First-principles data

formula  space group  case  method  remark  result
Bi₂Cu₂O₂TeSe  P4mm, #99  free carriers (electrons)  HSE06 + SOC  -  Seebeck coefficient at 600 K and a carrier concentration of 1e+18 cm⁻³ -42 uV/K; Seebeck coefficient at 600 K and a carrier concentration of 1e+19 cm⁻³ -172 uV/K; Seebeck coefficient at 600 K and a carrier concentration of 1e+20 cm⁻³ -110 uV/K
CeI₂Br₆  C2/c, #15  -  r2SCAN+rVV10  -  electron density-of-states effective mass 32 m₀; effective density of states in the conduction band at 300 K 4.5e+21 per cm³; gap to the next-higher conduction band 0.00 eV; hole effective mass 5.0 m₀; valence band DOS mass 4.5 m₀; effective density of states in the valence band at 300 K 2.4e+20 per cm³
TiOSCl6  P-1  -  r2SCAN+U+rVV10  -  ΔE(VB1–VB2) 0.13 eV
Ba₆Fe₈S₁₅  I4/m, #87  -  r2SCAN and PBEsol+U  -  electronic dielectric constant 18.8; lattice contribution to the static dielectric constant 8.55; real part of the refractive index 4.34; birefringence 1.641; sub-bandgap reflectance 0.391; α_e 138 Å³ per formula unit
B2 HoMg (100)/orthorhombic AlGaN₂ (010) [wurtzite (10-10)], coincidence cell 4  -  -  r2SCAN+rVV10  this method failed a lab check: work of separation  work of interfacial separation 2.77 J m⁻²
Hg3CdF8  Pm-3m  -  r2SCAN + SOC  -  spin splitting of the valence band 0.00 meV; valence-band spin-splitting coefficient α 0.00 eV Å; SOC-induced conduction-band spin splitting 0.00 meV; spin-splitting coefficient α for conduction electrons 0.00 eV Å
a-Te₃₃.₃₃O₆₆.₆₇  -  Ni_Te defect  HSE06  this method missed its lab check; a learned potential made the glass; only 3 of 6 sites gave a value  standard deviation over sites of the vertical charge transition level above the VBM, charge -3 to -2 0.66 eV
MnNiSn  F-43m, #216  (110) slab, 10.2 Å film  r2SCAN+rVV10  doubtful  spin polarization around the Fermi energy 8.31 %
amorphous Nb50Hf23La19Al8 oxide  -  -  r2SCAN  a learned potential made the glass  static dielectric constant 20.3
HgP  R-3m  -  HSE06  -  calculated electronic band gap 0.16 eV
MoWCoNi2Si4  C2  at 8 GPa  PBEsol  -  atomic volume 13.3 Å^3/atom
Ge₃Si₂O(PO₄)₆  P-31c, #163  at 600 K  r2SCAN  -  upper cut-off frequency enclosing 50% of the integrated spectral thermal conductivity κ(ω) 61 cm^-1; upper cut-off frequency enclosing 90% of the integrated spectral thermal conductivity κ(ω) 288 cm^-1
BaZnGa  Imm2, #44  -  r2SCAN  -  atomic volume 26.3 Å^3/atom
IrSbS₄  C2/m, #12  -  r2SCAN+rVV10  -  rms atomic displacement of iridium per Cartesian direction at 298 K 0.068 Å; rms atomic displacement of antimony per Cartesian direction at 298 K 0.081 Å; rms atomic displacement of sulfur per Cartesian direction at 298 K 0.082 Å
SrMgSbF  P4/nmm, #129  v_Sr defect  HSE06  -  acceptor ionization energy (0/-1) 0.03 eV; (0/-1) thermodynamic transition level below the conduction band edge 1.65 eV; (-1/-2) thermodynamic transition level above the valence band edge 0.13 eV; (-1/-2) thermodynamic transition level below the conduction band edge 1.56 eV
cubic double perovskite Rb₂KBiF₆  -  (100) slab, terminated by half a plane of Rb, with F beneath, from the bulk band edges  HSE06  -  surface electron affinity (EA) -0.25 eV
La₂Au₂In  P4/mbm, #127  (221) slab  r2SCAN+rVV10  -  surface energy σ 1.17 J m⁻²
USbSe₄  C2/m, #12  -  HSE06  -  calculated electronic band gap 1.15 eV
SnV₂O₇  Pa-3, #205  -  r2SCAN  -  electron self-trapping energy 0.34 eV; electron polaron level below the CBM 1.02 eV; depth of the small electron polaron state localised on vanadium 1.02 eV
C₁₀H₁₂Cl₄CoN₂  P-1, #2  -  r2SCAN+rVV10  -  cobalt electric field gradient (V_zz) -0.82 ×10²¹ V/m²; EFG asymmetry parameter η at the Co site 0.90; Co quadrupolar coupling magnitude 8.38 MHz; highest ν_NQR(Co) 1.64 MHz
NaNd₂IrO₆  P2₁/c, #14  -  r2SCAN  -  electron band mass 11.00 m₀
AlTaO4  I41md  at 600 K  r2SCAN  -  upper cut-off frequency enclosing 50% of the integrated spectral thermal conductivity κ(ω) 77 cm^-1; upper cut-off frequency enclosing 90% of the integrated spectral thermal conductivity κ(ω) 269 cm^-1
SrNbF₆  R-3m, #166  -  r2SCAN  -  Nb local moment 0.49 μ_B
Ag2CuAlSe4  I-4  Co substituting for Cu, 1 in 4  r2SCAN  -  substitution energy -0.42 eV